Calculated properties

wurtzite BP in P6$_{3}$mc was studied in DFT (LDA), where its unit cell volume equals 45.35 Å³ and its number of formula units Z equals 2.

Within DFT-r2SCAN, Sr2H3NSe6 in P-62m is found to have a unit cell volume (Z = 1) of 264.0 Å³.

Within DFT-PBE, orthorhombic RbAuS in Cmcm is found to have a unit cell volume of 391.2 Å³, a number of formula units Z of 4 and a volume per atom of 32.60 Å³.

Within DFT-PBEsol, trigonal ordered Si$_{0.5}$Ge$_{0.5}$ in P$\bar{3}$m1 is found to have a volume of the unit cell (4 atoms) of 85.08 Å³.

rhombohedral Ba$_{8}$Bi$_{10}$O$_{27}$ in R$\bar{3}$ was studied in DFT-r2SCAN, where its cell volume (hexagonal axes) equals 2249 Å³, its number of atoms in the cell equals 135 and its volume per atom equals 16.66 Å³.

Mn3IrN in Pm-3m was studied in PET-OMat-S (machine-learned potential) (remark: not the ground state), where its unit cell volume equals 57.35 Å³ and its number of formula units Z equals 1.

Within DFT-r2SCAN, hexagonal Ti$_{3}$Pd$_{3}$SiGe$_{2}$ in P$\bar{6}$2m is found to have a volume of the unit cell of 137.2 Å³ and a number of formula units Z of 1.

Within DFT-r2SCAN, monoclinic C$_{4}$H$_{4}$N$_{8}$ in P2$_{1}$/c is found to have a unit cell volume (Z = 2) of 349.8 Å³.

Within r²SCAN+rVV10, monoclinic LiTlPbI$_{4}$ in P2$_{1}$/m is found to have a unit-cell volume of 523.2 Å³, a number of atoms in the cell of 14 and a volume per atom of 37.37 Å³.

trigonal AuGaS$_{2}$ in P3m1 was studied in PET-MAD-S 1.6 (machine-learned potential), where its volume of the unit cell (4 atoms) equals 85.79 Å³.

Within DFT-r2SCAN, ScNi2Al5 in Immm is found to have a unit cell volume of 247.8 Å³ and a number of formula units Z of 2.

Within DFT-PBE, tetragonal GeBiInSe$_{4}$ in I$\bar{4}$m2 is found to have a cell volume V of 379.5 Å³ and a number of atoms in the cell of 14.

Within rVV10, orthorhombic In$_{2}$Al$_{2}$NP$_{3}$ in Pmm2 is found to have a cell volume (Z = 1) of 165.0 Å³ and a volume per atom of 20.63 Å³.

WZ InP was studied in DFT (LDA), where its unit cell volume equals 98.44 Å³, its number of formula units Z equals 2 and its volume per atom equals 24.61 Å³.

Within DFT-r2SCAN, tetragonal CaLaTe$_{2}$ in P4/mmm is found to have a cell volume V (4 atoms) of 133.8 Å³.

Within DFT-r2SCAN, hexagonal CsGa$_{3}$F$_{9}$ in P6/mmm is found to have a volume of the conventional unit cell of 188.9 Å³ and a number of formula units Z of 1.

trigonal Na$_{3}$Bi$_{2}$Cl$_{9}$ in P321 was studied in r²SCAN+rVV10, where its cell volume (Z = 1) equals 422.4 Å³ and its volume per atom equals 30.17 Å³.

Within DFT-PBEsol, tetragonal ZnAc$_{2}$O$_{4}$ in I4/mmm (remark: doubtful: it relaxed to a cell whose proportions differ from the given one's by over 8%) is found to have a volume of the conventional unit cell (Z = 2) of 204.4 Å³.

Within DFT-PBEsol, antiperovskite K$_{3}$AuO is found to have a conventional cell volume of 140.1 Å³ and a number of formula units Z of 1.

Within DFT-r2SCAN, monoclinic HfZrTi$_{4}$Mo$_{2}$C$_{6}$ in Pm is found to have a cell volume V of 170.8 Å³ and a number of formula units Z of 1.

Within PBE0, hexagonal Hg$_{3}$AsS$_{4}$Br in P6$_{3}$mc is found to have a unit-cell volume of 489.1 Å³ and a number of formula units Z of 2.

monoclinic GeSi$_{3}$ in C2/m was studied in optB86b-vdW, where its unit cell volume equals 337.1 Å³ and its number of formula units Z equals 4.

Within DFT-r2SCAN, thorite (ThSiO$_{4}$) is found to have a volume of the unit cell (24 atoms) of 323.8 Å³ and a volume per atom of 13.49 Å³.

orthorhombic EuPt$_{2}$CP in Cmcm was studied in PBE+U, where its unit-cell volume equals 339.8 Å³ and its number of formula units Z equals 4.